With MACE-MPA-0 (machine-learned potential), we obtain for trigonal lanthanum lutetium oxide in P3m1 a unit cell volume (5 atoms) of 73.37 Å³.